Computed values

formula	space group	system	functional	result
Sc2InS	No. 194	-	r2SCAN with the coupling to phonons	Sommerfeld coefficient γ (r2SCAN, SOC-corrected where applicable) 6.59 mJ/(mol K²)
VB3	No. 166	spin-orbit: if heavy	r2SCAN with the coupling to phonons	Sommerfeld coefficient γ (r2SCAN, SOC-corrected where applicable) 4.73 mJ/(mol K²)
Dy3CS2	Immm	-	r2SCAN with the coupling to phonons	Sommerfeld coefficient γ (r2SCAN, SOC-corrected where applicable) 4.73 mJ/(mol K²)
Sc5S6	No. 12	-	r2SCAN with the coupling to phonons	Sommerfeld coefficient γ (r2SCAN, SOC-corrected where applicable) 15.04 mJ/(mol K²)
Al2B5	No. 12	-	r2SCAN with the coupling to phonons	Sommerfeld coefficient γ (r2SCAN, SOC-corrected where applicable) 3.22 mJ/(mol K²)
Y2Zr2N3	C2/m	-	r2SCAN with the coupling to phonons	Sommerfeld coefficient γ (r2SCAN, SOC-corrected where applicable) 7.37 mJ/(mol K²)
NbAl5	No. 182	-	r2SCAN with the coupling to phonons	Sommerfeld coefficient γ (r2SCAN, SOC-corrected where applicable) 24.45 mJ/(mol K²)
Sc5SiTe5	No. 12	-	Eliashberg theory (on r2SCAN's linear response, with PBEsol's spin-orbit correction)	Sommerfeld coefficient γ (r2SCAN, SOC-corrected where applicable) 8.95 mJ/(mol K²); T_c (anisotropic Eliashberg, r2SCAN, any SOC correction included) 0.0 K; electron-phonon coupling strength from r²SCAN with any correction for spin-orbit interaction 0.18; superconducting critical temperature T_c (isotropic Migdal–Eliashberg, r2SCAN, with any spin–orbit coupling correction) 0.0 K; twice the first moment of the Eliashberg function α²F(ω) 81.4 meV²; ω_log (r2SCAN, with any SOC correction) 17.0 meV